| Compound | Symmetry | Case | Functional | Remark | Result |
|---|---|---|---|---|---|
| GaPoBr | P21/c | Mg on Ga's site | r2SCAN+rVV10 with HSE06 band edges | further charges may be stable | unpaired electrons (charge 0) 1; unpaired electrons (charge -1) 0.00 |
| Ba₆SnNb₄O₁₈ | R3̄m | Nb antisite on the Sn site (Nb_Sn) | r2SCAN with HSE06 band edges | further charges may be stable | unpaired electrons (charge +1) 0.00; unpaired electrons (charge 0) 1 |
| Ruddlesden–Popper Ba₃Zr₂O₇ | - | O-site vacancy (V_O), Wyckoff position 2b at (0, 0, 0.5) | r2SCAN with HSE06 band edges | further charges may be stable | unpaired electrons (charge +2) 0.00; unpaired electrons (charge +1) 1; unpaired electrons (charge 0) 0.00 |
| La3CuSnSe7 | P63 | Mg on La's site | r2SCAN+rVV10 with HSE06 band edges | further charges may be stable | unpaired electrons (charge 0) 1; unpaired electrons (charge -1) 0.00 |
| Ca2Zr3O8 | C2/m | Ca on Zr's site, site 2a at 0 0 0 | r2SCAN with HSE06 band edges | further charges may be stable | unpaired electrons (charge 0) 0.00; unpaired electrons (charge -1) 1; unpaired electrons (charge -2) 0.00 |
| R-Nb2O5 | C2/m | Cl on O's site, site 4i at 0.15 0 0.51 | r2SCAN with HSE06 band edges | further charges may be stable | unpaired electrons (charge +1) 0.00; unpaired electrons (charge 0) 1 |
| Y₃CuGeS₇ | P6₃ | Al at the Ge position (Al_Ge) | r2SCAN with HSE06 band edges | further charges may be stable | unpaired electrons (charge 0) 1; unpaired electrons (charge -1) 0.00 |
| BaMgF₄ | Cmc2₁ | O at the F position (O_F), 4a site at (0, 0.48, 0.35) | r2SCAN with HSE06 band edges | - | unpaired electrons (charge +2) 1; unpaired electrons (charge +1) 0.00; unpaired electrons (charge 0) 1; unpaired electrons (charge -1) 0.00 |
| Sr₂CaWO₆ | P2₁/c | La at the Sr position (La_Sr) | r2SCAN with HSE06 band edges | further charges may be stable | unpaired electrons (charge +1) 0.00; unpaired electrons (charge 0) 1 |
| 3R-WS₂ | - | F at the S position (F_S), 3a site at (0, 0, 0.42) | r2SCAN+rVV10 with HSE06 band edges | - | unpaired electrons (charge +1) 0.00; unpaired electrons (charge 0) 1; unpaired electrons (charge -1) 0.00 |
| K₃AlAs₂ | P1̄ | interstitial As (Asᵢ) | r2SCAN+rVV10 with HSE06 band edges | further charges may be stable | unpaired electrons (charge 0) 1; unpaired electrons (charge -1) 0.00 |
| BaTe₂ | I4/mcm | As at the Te position (As_Te) | r2SCAN+rVV10 with HSE06 band edges | - | unpaired electrons (charge 0) 1; unpaired electrons (charge -1) 0.00 |
| SrAlF₅ | P2₁/c | F-site vacancy (V_F), 4e site (0.22, 0.61, 0.85) | r2SCAN with HSE06 band edges | - | unpaired electrons (charge +1) 0.00; unpaired electrons (charge 0) 1; unpaired electrons (charge -1) 0.00 |
| Mg₃TeO₆ | R3 | F at the O position (F_O), Wyckoff position 9b at (0.05, 0.37, 0.28) | r2SCAN with HSE06 band edges | - | unpaired electrons (charge +1) 0.00; unpaired electrons (charge 0) 1; unpaired electrons (charge -1) 0.00 |
| Ba₂GeTe₂Se₂ | P2₁/m | Ge-site vacancy (V_Ge) | r2SCAN+rVV10 with HSE06 band edges | - | unpaired electrons (charge +2) 0.00; unpaired electrons (charge +1) 1; unpaired electrons (charge 0) 0.00; unpaired electrons (charge -2) 0.00 |
| ZnSn2O5 | Cmcm | N on O's site, site 4c at 0 0.78 0.25 | r2SCAN with HSE06 band edges | - | unpaired electrons (charge +1) 0.00; unpaired electrons (charge 0) 1; unpaired electrons (charge -1) 0.00 |
| Bi4V2O11 | Cm | F on O's site, site 4b at 0.32 0.25 0.71 | r2SCAN with HSE06 band edges | further charges may be stable; The perfect crystal gains by a distortion that a defect or a carrier set off in another calculation, so it is probably unstable at 0 K, and these numbers are for the undistorted form | unpaired electrons (charge +1) 0.00; unpaired electrons (charge 0) 1 |
| Ba₂LaSbO₆ | R3̄ | Y at the Ba position (Y_Ba) | r2SCAN with HSE06 band edges | - | unpaired electrons (charge +1) 0.00; unpaired electrons (charge 0) 1; unpaired electrons (charge -1) 0.00 |
| MgGeN₂ | Cm | C at the N position (C_N), 2a site at (0.2, 0, 0.09) | r2SCAN with HSE06 band edges | - | unpaired electrons (charge 0) 1; unpaired electrons (charge -1) 0.00 |
| RbHSO₄ | Pc | Li interstitial (Liᵢ) | r2SCAN with HSE06 band edges | further charges may be stable | unpaired electrons (charge +1) 0.00; unpaired electrons (charge 0) 1 |
| CsCuS₄ | P2₁2₁2₁ | As at the S position (As_S), 4a site at (0.15, 0.36, 0.85) | r2SCAN+rVV10 with HSE06 band edges | - | unpaired electrons (charge +1) 0.00; unpaired electrons (charge 0) 1; unpaired electrons (charge -1) 0.00 |
| RuSbS | P2₁/c | O at the S position (O_S) | r2SCAN with HSE06 band edges | further charges may be stable | unpaired electrons (charge 0) 0.00; unpaired electrons (charge -1) 1; unpaired electrons (charge -2) 0.00 |
| Pb₆B₁₀O₂₁ | P1̄ | Si at the B position (Si_B), 2i site at (0.44, 0.57, 0.8) | r2SCAN with HSE06 band edges | - | unpaired electrons (charge +1) 0.00; unpaired electrons (charge 0) 1; unpaired electrons (charge -1) 0.00 |
| BaGeSi₃O₉ | P6̄c2 | Si antisite on the Ge site (Si_Ge) | r2SCAN with HSE06 band edges | - | unpaired electrons (charge +1) 1; unpaired electrons (charge 0) 0.00 |